Simulation summary

Formula, System, Theory, Remark, Result
non-crystalline Ta28.57O71.43 (at.%), interstitial Cl (Cl_i), HSE06, this method failed its lab check; a learned potential made the glass, site-to-site standard deviation of the ε(+1/0) transition level relative to the valence band maximum 0.33 eV; site-to-site standard deviation of the ε(0/-1) transition level relative to the valence band maximum 0.25 eV; site-to-site standard deviation of the ε(+1/-1) transition level relative to the valence band maximum 0.18 eV
amorphous Y2O3, holes trapped by the film itself, HSE06, this method failed its lab check; a learned potential made the glass, site-to-site standard deviation of the ε(+2/+1) transition level relative to the valence band maximum 0.33 eV; site-to-site standard deviation of the ε(+1/0) transition level relative to the valence band maximum 0.12 eV; site-to-site standard deviation of the ε(+2/0) transition level relative to the valence band maximum 0.23 eV
amorphous Zr2Al2O7, C on O's site, HSE06, this method failed its lab check; a learned potential made the glass, site-to-site standard deviation of the ε(0/-2) transition level relative to the valence band maximum 0.47 eV; site-to-site standard deviation of the ε(+2/-1) transition level relative to the valence band maximum 0.28 eV; site-to-site standard deviation of the ε(+1/-2) transition level relative to the valence band maximum 0.32 eV